First-principles data

According to r²SCAN, Na2La2Ti3O10 (space group I4/mmm) has a formation energy from the elements of -3.3 eV atom⁻¹.

At the LDA level, Al₃Ag (space group P4/mmm) shows a formation energy from the elements of 0.0 eV atom⁻¹.

At the r²SCAN level, LuOF (space group P4/nmm) shows a formation energy from the elements of -4.1 eV atom⁻¹.

According to r²SCAN, Cu2ZnSiTe4 (space group Pc) has a formation energy from the elements of -0.2 eV atom⁻¹.

According to r2SCAN+rVV10, Cu₂SeS₃ (space group R3̄) has a formation energy from the elements of -0.2 eV atom⁻¹.

At the r2SCAN+rVV10 level, NbBa₂KS₄F₂ (space group P1̄) shows a formation energy from the elements of -2.4 eV atom⁻¹.

At the r²SCAN level, CuLa₂RbTe₄ (space group Cmcm) shows a formation energy from the elements of -1.5 eV atom⁻¹.

According to r²SCAN, Tb₂Si₂O₇ (space group Pnma) has a formation energy from the elements of -3.5 eV atom⁻¹.

At the r2SCAN+rVV10 level, SnKCl₃ (space group R3̄) shows a formation energy from the elements of -1.6 eV atom⁻¹.

At the r²SCAN level, IrMnY₂O₆ (space group P2₁/c) shows a formation energy from the elements of -2.6 eV atom⁻¹.

At the r2SCAN+rVV10 level, Mo₂SBr₂ (space group Cmcm) shows a formation energy from the elements of -0.8 eV atom⁻¹.

According to LDA, HfGeN₂ (space group P6̄m2) (remark: doubtful: it includes the strain energy of another functional's geometry) has a formation energy from the elements of -0.9 eV atom⁻¹.

At the r2SCANh level, La₂NTeF (space group Cmme) shows a formation energy from the elements of -2.7 eV atom⁻¹.

At the r2SCAN+rVV10 level, BaCuSn2 (space group Cmcm) shows a formation energy from the elements of -0.5 eV atom⁻¹.

According to r2SCAN+rVV10, RbCl₃ (space group R3̄m) has a formation energy from the elements of -1.3 eV atom⁻¹.

At the r²SCAN level, VBr₂Cl (space group Fddd) shows a formation energy from the elements of -1.3 eV atom⁻¹.

At the r2SCAN+rVV10 level, NaAu2TaS4 (space group I-42m) shows a formation energy from the elements of -0.7 eV atom⁻¹.

According to r2SCAN+rVV10, Cr₃Si₁₁O₁₆Se₉ (space group C2/m) has a formation energy from the elements of -2.1 eV atom⁻¹.

According to r²SCAN, Al₂NiRu (space group Fm3̄m) has a formation energy from the elements of -0.7 eV atom⁻¹.

According to GGA-PBE, Tl₄CsF₅ (space group I4/m) has a formation energy from the elements of -1.9 eV atom⁻¹.

At the r²SCAN level, ScO (space group Fm3̄m) shows a formation energy from the elements of -3.1 eV atom⁻¹.

According to r2SCAN+D3(BJ), Li₂TlSb (space group Fm3̄m) has a formation energy from the elements of -0.5 eV atom⁻¹.

At the GGA-PBEsol level, Hg₂CaSr₂ (space group I4/mmm) shows a formation energy from the elements of -0.5 eV atom⁻¹.

At the r2SCAN+rVV10 level, Na2TlGaSe4 (space group I-4) shows a formation energy from the elements of -0.8 eV atom⁻¹.

At the r²SCAN level, half-Heusler RuTiSb shows a formation energy from the elements of -0.5 eV atom⁻¹.

According to r²SCAN, PdCuCs₃S₄ (space group Cmc2₁) has a formation energy from the elements of -0.9 eV atom⁻¹.

According to GGA-PBE, SnPbSeS (space group P4/mmm) has a formation energy from the elements of -0.5 eV atom⁻¹.

At the r2SCAN+rVV10 level, Fe2CoIr (space group Fm-3m) shows a formation energy from the elements of -0.2 eV atom⁻¹.

At the r2SCAN+rVV10 level, CuPt-ordered In2SbAs (space group R3m) shows a formation energy from the elements of -0.3 eV atom⁻¹.

According to r2SCAN+rVV10, PbTlOF (space group Pmn2₁) has a formation energy from the elements of -1.6 eV atom⁻¹.

According to r²SCAN, CoLi₃N₂ (space group P4̄m2) has a formation energy from the elements of -0.4 eV atom⁻¹.

At the GGA-PBE level, Mo₃TaN₄ (space group P6̄m2) (remark: doubtful: it includes the strain energy of another functional's geometry) shows a formation energy from the elements of -0.6 eV atom⁻¹.